Computed values

We ran GGA-PBEsol on Nb4C3N [Fmm2, no. 42] and found that its K0 is 298 GPa.